Calculated properties

DFT (r2SCAN) run on monoclinic CuZnF5 (P2_1/c) finished: unit cell volume (28 atoms) = 322.6 Å³
DFT (r2SCAN) run on LaAgGeS4 (Ama2) finished: unit cell volume = 650.2 Å³, number of formula units Z = 4
DFT (r2SCAN) run on tetragonal Ca2MgPd4P3 (P-4m2) finished: unit cell volume (Z = 1) = 175.5 Å³, volume per atom = 17.55 Å³
r²SCAN+rVV10 run on Ti4SiGe3 (Cm) finished: unit cell volume (16 atoms) = 272.2 Å³
r²SCAN+rVV10 run on In7NbSe20 (P1) finished: unit cell volume = 787.9 Å³, number of formula units Z = 1
hybrid DFT (HSE06) run on rhombohedral FrICl2 (R-3m) finished: unit cell volume (hexagonal axes) = 468.4 Å³, number of atoms in the cell = 12
DFT (PBEsol) run on MnFe3PtNi3 (P4mm) finished: unit cell volume (Z = 1) = 93.67 Å³
MACE-MPA-0 (machine-learned potential) run on tetragonal MoAu6Zn (P4/mmm) finished: unit cell volume = 139.3 Å³, number of formula units Z = 1, volume per atom = 17.42 Å³
DFT (PBEsol) run on orthorhombic LiMgInO3 (Imm2) finished: unit cell volume = 123.0 Å³, number of formula units Z = 2
SevenNet-l3i5 (machine-learned potential) run on trigonal BeH2 (beryllium dihydride) (P3_121) finished: unit cell volume (9 atoms) = 67.72 Å³
MS2 run on hexagonal MoC (molybdenum monocarbide) (P6_3/mmc) finished: unit cell volume = 47.48 Å³, number of atoms in the cell = 4
DFT (r2SCAN) run on orthorhombic ordered LaPSe0.25S0.75 (Pmn2_1) finished: unit cell volume (24 atoms) = 569.4 Å³
DFT (LDA) run on rhombohedral LiAgTaNbO6 (R3) finished: unit cell volume (hexagonal axes, Z = 3) = 332.1 Å³, volume per atom = 11.07 Å³
PET-OMAD-S+D3(BJ) (machine-learned potential) run on monoclinic Al5In3Ga2As10 (Pm) finished: unit cell volume = 472.7 Å³, number of formula units Z = 1
DFT (PBEsol) run on tetragonal Y3Pd2Cu (P4/mmm) finished: unit cell volume (Z = 1) = 123.4 Å³
DFT (r2SCAN) run on Y2ZrIr2In3 (Amm2) finished: unit cell volume (16 atoms) = 351.8 Å³, volume per atom = 21.99 Å³
DFT (r2SCAN) run on monoclinic MnRhTiSe4 (Cm) finished: unit cell volume (Z = 2) = 277.2 Å³
AM05 run on monoclinic SrCa3Se8 (P2) finished: unit cell volume = 313.6 Å³, number of formula units Z = 1
DFT (PBE) run on cubic LiTaIrIn (F-43m) finished: unit cell volume (16 atoms) = 256.8 Å³, volume per atom = 16.05 Å³
DFT (PBEsol) run on monoclinic Pd2Cu2Sn (C2/m) finished: unit cell volume = 144.8 Å³, number of formula units Z = 2
MACE-MPA-0+D3(BJ) (machine-learned potential) run on HfTiS4 (I41/amd) finished: unit cell volume = 523.6 Å³, number of atoms in the cell = 24, volume per atom = 21.82 Å³
DFT (r2SCAN) run on orthorhombic ZrMoTi6S16 (Immm) finished: unit cell volume (Z = 2) = 957.0 Å³
PET-MAD-S 1.6 (machine-learned potential) run on trigonal InGa5N6 (P3m1) finished: unit cell volume = 144.5 Å³, number of formula units Z = 1
optB88-vdW run on cubic CoCuAl2 (Fm-3m) finished: unit cell volume = 201.8 Å³, number of formula units Z = 4, volume per atom = 12.61 Å³
DFT (PBE) run on LuYO3 (P3m1) finished: unit cell volume = 66.90 Å³, number of atoms in the cell = 5
r²SCAN+U run on NaCr(SO4)2 (C2/m) finished: unit cell volume = 289.0 Å³, number of atoms in the cell = 24
DFT (PBE) run on tetragonal BaSrHf2O6 (P4/mmm) finished: unit cell volume = 146.1 Å³, number of formula units Z = 1
MACE-MPA-0 (machine-learned potential) run on orthorhombic ordered Sc0.75Al0.25N (Pmmm) finished: unit cell volume (8 atoms) = 86.53 Å³
DFT (PBEsol) run on trigonal PdNiAg2Sn4 (P-3m1) finished: unit cell volume = 161.1 Å³, number of formula units Z = 1
PET-OMat-S+D3(BJ) (machine-learned potential) run on trigonal AlGaN2 (P3m1) finished: unit cell volume = 43.82 Å³, number of formula units Z = 1
DFT (r2SCAN) run on CdSr2RhO5 (Immm) finished: unit cell volume = 255.7 Å³, number of atoms in the cell = 18
SCAN+rVV10 run on triclinic C2ClNO (P-1) finished: unit cell volume (Z = 2) = 163.0 Å³